DFT results

formula  symmetry  functional  result
PbTh  R-3m, #166  r2SCAN  unit-cell volume (hexagonal axes) 182.1 Å³; number of atoms in the cell 6
FePd3Cu  Cmcm  HSE06  unit-cell volume 280.4 Å³; number of atoms in the cell 20
AlLaGe2  P-3m1, #164  r2SCAN  unit-cell volume 184.4 Å³; number of formula units Z 2
Zn2Cd2Mg2Te5Se  C2, #5  r2SCAN  unit-cell volume 749.6 Å³; number of formula units Z 2; volume per atom 31.23 Å³